First-principles data

1. La₂ZnAl₃ (Fmmm): r2SCAN meta-GGA imaginary part of the dielectric constant due to interband transitions at 3 eV 12, imaginary part of the dielectric constant due to interband transitions at 5 eV 8.9
2. YI₃ (R-3): r2SCAN+rVV10 K/G 1.62, v_l 2.18 km/s, shear wave velocity 1.27 km/s, average sound velocity 1.41 km/s, Debye temp. 120 K, minimal lattice thermal conductivity (k_min) 0.22 W/m·K
3. Cu₃Sn₄ (C2/m): GGA-PBEsol average DOS within approximately ±0.2 eV of the Fermi level 0.387 states/eV per atom, Voigt–Reuss–Hill shear modulus 26.94 GPa, Hill Young's modulus E_H 72.96 GPa, Poisson's ratio (Voigt–Reuss–Hill average) 0.354, v_L (polycrystal) 3.857 km/s, transverse wave speed c_T in a polycrystalline solid 1.833 km/s
4. delta-Y₂Si₂O₇ (Pnma): r2SCAN meta-GGA one-dimensional rms displacement of Y atoms at 0 K 0.035 Å, one-dimensional rms displacement of Si atoms at 0 K 0.040 Å, one-dimensional rms displacement of O atoms at 0 K 0.056 Å